{"compound": "TiSi2As2SeS", "space_group": "Pnma", "method": "r²SCAN", "shear modulus [GPa]": 17, "modulus of elasticity in tension [GPa]": 42}
{"compound": "ScHfZrIn", "space_group": "P4/nmm", "method": "r²SCAN", "shear modulus [GPa]": 45.4, "modulus of elasticity in tension [GPa]": 116, "Poisson's coefficient ν": 0.28, "density ρ [g/cm³]": 7.96, "K [GPa]": 87.5, "universal anisotropy factor AU": 0.66}
{"compound": "lanthanum rhodium silver silicide (La3Rh2Ag2Si4)", "space_group": "Immm", "method": "r²SCAN", "shear modulus [GPa]": 53.0, "modulus of elasticity in tension [GPa]": 136, "Poisson's coefficient ν": 0.29, "density ρ [g/cm³]": 6.96, "K [GPa]": 106, "universal anisotropy factor AU": 0.25}
{"compound": "molybdenum chromium boride (Mo3Cr3B4)", "space_group": "Amm2", "method": "r²SCAN", "shear modulus [GPa]": 184, "modulus of elasticity in tension [GPa]": 445, "Poisson's coefficient ν": 0.21, "density ρ [g/cm³]": 7.90, "K [GPa]": 251, "universal anisotropy factor AU": 0.31}
{"compound": "palladium gallium silicide (Pd4Ga3Si)", "space_group": "R3", "method": "r²SCAN", "shear modulus [GPa]": 61.4, "modulus of elasticity in tension [GPa]": 162, "Poisson's coefficient ν": 0.32, "density ρ [g/cm³]": 9.46, "K [GPa]": 146, "universal anisotropy factor AU": 0.05}
{"compound": "In2SnSe5", "space_group": "P1", "method": "r²SCAN+rVV10", "shear modulus [GPa]": 10.5, "modulus of elasticity in tension [GPa]": 26.5, "Poisson's coefficient ν": 0.26, "density ρ [g/cm³]": 4.83, "K [GPa]": 15.5, "universal anisotropy factor AU": 2.6}
{"compound": "ReAl6 intermetallic", "space_group": "Cmcm", "measured": "density 5.1 g/cm³ (X-ray)", "method": "r²SCAN", "shear modulus [GPa]": 79.0, "modulus of elasticity in tension [GPa]": 195, "Poisson's coefficient ν": 0.23, "density ρ [g/cm³]": 5.15, "K [GPa]": 122, "universal anisotropy factor AU": 0.13}
{"compound": "Ba6Rh2Ag intermetallic", "space_group": "C2/m", "method": "r²SCAN", "shear modulus [GPa]": 6, "modulus of elasticity in tension [GPa]": 15}
{"compound": "Tb3Mn2C6", "space_group": "P63/m", "method": "r²SCAN", "shear modulus [GPa]": 66.0, "modulus of elasticity in tension [GPa]": 171, "Poisson's coefficient ν": 0.30, "density ρ [g/cm³]": 7.68, "K [GPa]": 142, "universal anisotropy factor AU": 0.58}
{"compound": "hafnium copper antimonide (Hf2CuSb3)", "space_group": "P-4m2", "method": "r²SCAN", "shear modulus [GPa]": 50.3, "modulus of elasticity in tension [GPa]": 129, "Poisson's coefficient ν": 0.29, "density ρ [g/cm³]": 10, "K [GPa]": 101, "universal anisotropy factor AU": 0.53}
{"compound": "YbZnSn intermetallic", "space_group": "P63mc", "method": "r²SCAN", "shear modulus [GPa]": 42.8, "modulus of elasticity in tension [GPa]": 103, "Poisson's coefficient ν": 0.21, "density ρ [g/cm³]": 8.69, "K [GPa]": 57.4, "universal anisotropy factor AU": 0.35}
{"compound": "tungsten phosphide (W3P)", "space_group": "I-42m", "method": "r²SCAN", "shear modulus [GPa]": 115, "modulus of elasticity in tension [GPa]": 307, "Poisson's coefficient ν": 0.33, "density ρ [g/cm³]": 16.6, "K [GPa]": 309, "universal anisotropy factor AU": 0.13}
{"compound": "PdAs4", "space_group": "P21/c", "method": "r²SCAN", "shear modulus [GPa]": 33, "modulus of elasticity in tension [GPa]": 87}
{"compound": "FeIn2Te3Se", "space_group": "P1", "method": "r²SCAN+rVV10", "shear modulus [GPa]": 15.5, "modulus of elasticity in tension [GPa]": 39.7, "Poisson's coefficient ν": 0.28, "density ρ [g/cm³]": 5.57, "K [GPa]": 30.0, "universal anisotropy factor AU": 1.3}
{"compound": "scandium selenide (Sc3Se)", "space_group": "Cmcm", "method": "r²SCAN", "shear modulus [GPa]": 47.5, "modulus of elasticity in tension [GPa]": 117, "Poisson's coefficient ν": 0.23, "density ρ [g/cm³]": 4.17, "K [GPa]": 72.2, "universal anisotropy factor AU": 0.41}
{"compound": "C12H18BBrN3P", "space_group": "P-1", "method": "r²SCAN+rVV10", "shear modulus [GPa]": 3.2, "modulus of elasticity in tension [GPa]": 8.6, "Poisson's coefficient ν": 0.34, "density ρ [g/cm³]": 1.50, "K [GPa]": 8.2, "universal anisotropy factor AU": 3.6}